Calculated properties

Q: What does r²SCAN give for YRhSn (P-62m, No. 189)?
A: The shear modulus is 44.0 GPa, the Young's modulus is 117 GPa, the Poisson ratio is 0.33, the density is 8.21 g/cm³, the hydrostatic bulk modulus is 115 GPa and the universal anisotropy index is 0.63.

Q: What does r²SCAN give for In2BiP (I-42d, No. 122)?
A: The shear modulus is 24 GPa and the Young's modulus is 62 GPa.